r2SCAN+rVV10 predicts that C12H12Dy2N2O16 (P-1, triclinic) has a bulk modulus divided by modulus of rigidity of 2.11, a compressional wave velocity of 4.40 km s⁻¹, a shear wave velocity of 2.37 km s⁻¹, a mean acoustic wave velocity of 2.65 km s⁻¹, a θ_Debye of 369 K and a lower limit of lattice thermal conductivity of 1.1 W/(m·K).

hybrid DFT (HSE06) predicts that a Mg vacancy defect (Vac_Mg) in MgBaAsF (P4/nmm, tetragonal) has a transition level (2-/0) above Ev of 0.55 eV and a transition level (2-/0) below Ec of 1.65 eV.

r2SCAN+rVV10 with HSE06 band edges gives Cmcm Sr2Ta2O7(010) covered by I-42d ZnSnAs2(110) a VBM of ZnSnAs2 relative to Sr2Ta2O7 of 3.73 eV and a CBM of ZnSnAs2 relative to Sr2Ta2O7 of 0.02 eV.

DFT (LDA) gives SnGe9 (Cm, monoclinic) a mean density of states in a window of roughly ±0.4 eV centred on EF of 0.057 states/eV per atom.

DFT (r2SCAN) gives the (10-12) face of Ga4CaBa (P6/mmm, hexagonal) a surface energy per unit area of 0.74 J/m².

DFT (r2SCAN) predicts that Ni4CaP2 (P4_2/mnm, tetragonal) has a bare conduction-electron plasma energy Ep of 3.34 eV, a lowest principal unscreened plasma frequency of 3.07 eV, a ħω of the lowest plasmon of 17.57 eV, a negative of the ratio of the real to the imaginary part of the permittivity at 633 nm of 0.30, an opaque-surface solar absorptance α_sol of 41 % and a visible transmittance T_vis at a film thickness of 10 nm of 33 %.

DFT (r2SCAN) gives Ir12La2P7 (P-6, hexagonal) a La 5d projected DOS at the Fermi level (states/eV per La atom) of 0.34, a La 4f projected DOS at the Fermi level (states/eV per La atom) of 0.058, an Ir 5d projected DOS at the Fermi level (states/eV per Ir atom) of 0.67 and a P 3p projected DOS at the Fermi level (states/eV per P atom) of 0.22.

DFT (r2SCAN) predicts that Ti5Mn (P4/mmm) has an average volume of titanium atoms by Bader partitioning of 15.6 Å³ and an average volume of manganese atoms by Bader partitioning of 18.4 Å³.

r2SCAN with HSE06 band edges predicts that Al on Mg's site in MgCuAs (P4/nmm) (remark: further charges may be stable) has a donor level (0/+) above Ev of 0.22 eV and a donor level (0/+) below Ec of 0.01 eV.

DFT (r2SCAN) predicts that AlAu6Y2 (P-3m1, trigonal) has a reflectivity at 450 nm of 62 %, a reflectivity at 550 nm of 78 %, a reflectivity at 633 nm of 76 % and a reflectivity at 650 nm of 77 %.

r2SCAN with HSE06 band edges predicts that an Ar interstitial (Ar_i) in B-Ta2O5 (remark: further charges may be stable) has a zero-phonon energy for electron capture at a centre of charge +3 of 3.07 eV and a luminescence band width at 300 K for capture of an electron by the defect with charge +3 of 0.61 eV.

r2SCAN+SOC gives Cu substituting for Au (Cu_Au) in AuTi4C2As (P-6m2, hexagonal) (1 in 4) a mean density of states in a window of roughly ±0.4 eV centred on EF of 0.610 states/eV per atom.